Computed values

Formula, Symmetry, System, Method, Bulk modulus K [GPa], measured
LaPtNi4, Cmmm, -, PBEsol, 165, -
Ta3MoN2, P-3m1, P-3m1 order with 25% unlike pairs, PBEsol, 286, -
Au5Zn2Al2, C2/m, -, r2SCAN, 120, -
WPt2Ag, P4/mmm, -, r2SCAN, 211, -
MgZr2Al2, P4/mbm, -, r2SCAN, 95, -
V2Ga2Al7, C2/m, -, r2SCAN, 104, -
ZrTi2Zn, P4/mmm, -, r2SCAN, 90, -
NiAlBO4, Pnma, -, r2SCAN+U, 202, -
FeCo8, I4/mmm, -, r2SCAN, 205, -
Mg4MnPt5, P4/mmm, -, r2SCAN, 144, -
HfCuIn, P63mc, -, PET-OMat-S (machine-learned potential), 104, -
Nb6WPd, I4/mmm, -, r2SCAN, 198, -
Ta3BeB5, P-62m, -, r2SCAN, 296, -
Sc5Ga2Al, I4/mcm, -, r2SCAN, 74, -
V3AsO9, Cc, -, r2SCAN, 10, -
LiGaMo2O8, P-1, -, r2SCAN, 61, -
ZnGa4Al4, I4/mmm, -, r2SCAN, 74, -
La5Ga2Te2, Cmce, -, r2SCAN+rVV10, 52, -
CuRhSnSe4, Imma, -, MACE-MPA-0 (machine-learned potential), 66, -
SiI4, Pa-3, -, r2SCAN, 4, -
Pb2P2Se6, P21/c, -, r2SCAN+rVV10, 36, -
Pd5InAl, P4/mmm, -, r2SCAN, 150, -
ScRhCuSi2, I-4m2, -, r2SCAN, 151, -
CsEuPSe4, P21/m, -, r2SCAN+rVV10, 18, -
Ba3In2SnBi6, P-3m1, -, r2SCAN+rVV10, 30, -
TiV5Cr2, I4/mmm, -, r2SCAN, 196, -
Y2TaCo2, Immm, -, r2SCAN, 97, -
NaCaBr3, R-3, -, r2SCAN+rVV10, 24, -
Ti3TaAl2C2, P3m1, -, r2SCAN, 162, -
SrCaAgGa, Amm2, -, r2SCAN, 32, -
Rb6AlSb3, P21/m, -, r2SCAN, 14, -
Cr2GaC, R3m, -, r2SCAN, 144, "Cr2GaC (MAX phase, P63/mmc): bulk modulus = 188 GPa"